{"compound": "NbO2", "space_group": "I41/a", "system": "at 300 K", "method": "DFT-r2SCAN", "a-axis phonon thermal conductivity κph [W/m-K]": 7.7, "lattice contribution to the b-axis thermal conductivity [W/m-K]": 7.7, "κL along c [W/m-K]": 11}
{"compound": "tetragonal YSi2(001)/InGaP2(001) [zincblende (100)] stack", "method": "r2SCAN+rVV10", "shortest nearest-neighbour distance across the interface [Å]": 2.51, "interface dipole potential [eV]": -0.29}
{"compound": "alpha-Dy2S3", "system": "at 600 K", "method": "DFT-r2SCAN", "percentage ratio of third-order to harmonic forces under classical thermal sampling": 22, "four-phonon scattering as a percentage of all scattering of heat-carrying phonons": 10, "wave-like tunneling share of κL in percent": 15}
{"compound": "PbRb6Cl8", "space_group": "R-3", "method": "r2SCAN+rVV10", "distance to the convex hull [meV/atom]": 27, "E_coh per atom [eV atom⁻¹]": 3.34, "theoretical density [g/cm³]": 3.33, "SOC-corrected formation energy [eV atom⁻¹]": -2.085}
{"compound": "ordered Sr0.25Ca0.75Te", "space_group": "Cmmm", "system": "lithium replacing calcium, site 4f at 0.25 0.25 0.5, in the growth that favours it most", "method": "r2SCAN+rVV10 with HSE06 band edges", "remark": "further charges may be stable", "formation energy in the +1 charge state with the Fermi level at the valence band maximum [eV]": 1.58, "formation energy in the 0 charge state with the Fermi level at the valence band maximum [eV]": 1.14, "formation energy in the -1 charge state with the Fermi level at the valence band maximum [eV]": 1.21}
{"compound": "V2MnTeO7", "space_group": "P-1", "method": "r2SCAN+U", "cv at 298 K [J/(g K)]": 0.517}
{"compound": "AuY3S6", "space_group": "P-1", "method": "DFT-r2SCAN", "formation energy per atom [eV atom⁻¹]": -1.8}
{"compound": "GdHBrCl", "space_group": "P-3m1", "method": "r2SCAN+rVV10", "principal EFG component Vzz at the Cl site [×10²¹ V/m²]": 0.23, "chlorine electric field gradient (EFG) asymmetry parameter": 0.03, "absolute value of the nuclear quadrupole coupling constant of chlorine [MHz]": 0.461, "position of the highest-frequency peak in the chlorine NQR spectrum [MHz]": 0.231}
{"compound": "PuUO4", "space_group": "R-3m", "method": "r2SCAN+U", "V/N [Å³ per atom]": 13}
{"compound": "VMoF6", "space_group": "R-3", "method": "r2SCAN+U", "C11 [GPa]": 59.8, "C12 [GPa]": -5.8, "C13 [GPa]": 30.4, "C33 [GPa]": 82.1, "C44 [GPa]": 52.7, "C14 [GPa]": -26.7}
{"compound": "BaSrCuGa", "space_group": "R3m", "method": "r2SCAN+rVV10", "4p orbital population per Ga atom (occupied states)": 3.2, "Ga 4p-band center vs. EF (occupied states) [eV]": -1.61}
{"compound": "MgHf2Pt3", "space_group": "Imma", "method": "DFT-r2SCAN", "Bader volume averaged over Mg sites [Å^3]": 6.0, "Bader volume averaged over Hf sites [Å^3]": 12.4, "Bader volume averaged over Pt sites [Å^3]": 25.6}
{"compound": "AgInSe2(101)/TiO2(110) (P42/mnm) heterointerface", "method": "r2SCAN+rVV10 with HSE06 band edges", "valence band offset (AgInSe2 relative to TiO2) [eV]": 2.51, "conduction band offset (AgInSe2 relative to TiO2) [eV]": 0.0131}
{"compound": "VMnGaC", "space_group": "P-3m1", "method": "DFT-r2SCAN", "volume scaling exponent of the magnetic moment": 0.73, "bulk modulus [GPa]": 174}
{"compound": "PbGe4SiN8", "space_group": "I-4", "method": "DFT-r2SCAN", "theoretical density [g/cm³]": 6.353, "mean nearest-neighbour distance [Å]": 1.821, "unit cell dimension a [Å]": 6.907, "unit-cell edge length c [Å]": 6.990, "average distance from the Pb site to its 4 nearest neighbors [Å]": 2.063}
{"compound": "ZrRb2Cl6", "space_group": "I4/m", "method": "DFT-HSE06", "polycrystalline shear modulus in the Voigt-Reuss-Hill approximation [GPa]": 2.89, "aggregate Young's modulus Y (VRH) [GPa]": 7.70, "c11 [GPa]": 15.11, "c12 [GPa]": 4.33, "c13 [GPa]": 5.01, "c33 [GPa]": 10.14}